Simulation summary

crystal, space group, method, remark, result
HfWSn2O8, Pmmm, GGA-PBEsol, -, unit cell volume (Z = 1) 147.5 Å³
Y4SnTe4, C2/m, GGA-PBEsol, -, volume of the conventional unit cell 563.1 Å³; number of atoms in the cell 18; volume per atom 31.29 Å³
Fe3Ni4Al, I4/mmm, r²SCAN, -, cell volume (16 atoms) 182.2 Å³
Ti3Mo5, Cmmm, r²SCAN, -, unit cell volume 249.9 Å³; number of atoms in the cell 16; volume per atom 15.62 Å³
BaPtCu, P-6m2, GGA-PBEsol, -, cell volume 71.41 Å³; number of formula units Z 1
CdHg2Se3, Cmc21, r2SCAN0, -, cell volume V (24 atoms) 689.4 Å³
Cd3InGa2P3Se3, Cm, HSE06, -, unit cell volume (24 atoms) 602.4 Å³
TbPtC2, Amm2, PET-OMat-S (machine-learned potential), -, cell volume 111.1 Å³; number of atoms in the cell 8
SrSc2SiO6, C2/c, r²SCAN, -, cell volume V 1031 Å³; number of atoms in the cell 80
CuAu-type CuInS2, -, r2SCAN+rVV10, -, cell volume 83.76 Å³; number of formula units Z 1; volume per atom 20.94 Å³
Sm6Ni15As10, P63/m, r2SCAN+rVV10, -, volume of the conventional unit cell 957.9 Å³; number of atoms in the cell 62
CdMn2SnO6, R3, MACE-MPA-0 (machine-learned potential), -, "unit cell volume (hexagonal axes, Z = 3) 359.1 Å³; volume per atom 11.97 Å³"
As, P4/mmm, LDA, -, volume of the unit cell (1 atom) 19.25 Å³
YAu3Si2, P6/mmm, r²SCAN, -, conventional cell volume 112.2 Å³; number of atoms in the cell 6; volume per atom 18.70 Å³
MoO2, Fm-3m, GGA-PBEsol, -, unit cell volume 117.4 Å³; number of atoms in the cell 12; volume per atom 9.785 Å³
Pb2CaSbBr2Cl, P4/mmm, r²SCAN, -, unit cell volume (7 atoms) 240.1 Å³; volume per atom 34.30 Å³
Mo2CuP, C2/m, r²SCAN, -, unit cell volume 428.2 Å³; number of atoms in the cell 32; volume per atom 13.38 Å³
Ba3Sc2V2As2O5, I4/mmm, r²SCAN, -, conventional cell volume 502.9 Å³; number of formula units Z 2
Ba2CoWO6, Fm-3m, PBE+U, -, unit cell volume (Z = 4) 550.4 Å³
LiErSe2, R-3m, MACE-MPA-0 (machine-learned potential), -, volume of the unit cell (hexagonal axes) 275.9 Å³; number of formula units Z 3
wurtzite CdS, -, r²SCAN, -, unit cell volume 102.1 Å³; number of formula units Z 2; volume per atom 25.51 Å³
Al4CON2, I-42m, r²SCAN, -, cell volume 172.3 Å³; number of formula units Z 2; volume per atom 10.77 Å³
HoMnO3, P63cm, vdW-DF3-opt2, -, unit cell volume (Z = 6) 364.2 Å³; volume per atom 12.14 Å³
rock salt CdTe, -, GGA-PBEsol, doubtful, volume of the conventional unit cell 214.2 Å³; number of formula units Z 4
Hf4NbIn3, P4/mmm, r²SCAN, -, unit cell volume (Z = 1) 170.1 Å³
Tl3TaS4, P-43m, HSEsol, -, unit cell volume (8 atoms) 437.9 Å³
HfSnS3, P21/c, r²SCAN, -, cell volume V 469.0 Å³; number of formula units Z 4; volume per atom 23.45 Å³
CuZr, R-3m, PET-OMat-S (machine-learned potential), -, "conventional cell volume (hexagonal axes, Z = 3) 109.0 Å³"
NaLiZnS2, P3m1, GGA-PBEsol, -, unit cell volume (5 atoms) 89.50 Å³
Hf3TiAl2C2, P-3m1, r²SCAN, -, cell volume (16 atoms) 253.9 Å³; volume per atom 15.87 Å³
Mg3BePo4, P-43m, PET-MAD-S 1.6 (machine-learned potential), -, unit-cell volume (Z = 1) 268.4 Å³
Rb2CaThS4, P2/m, GGA-PBEsol, -, unit cell volume 225.7 Å³; number of atoms in the cell 8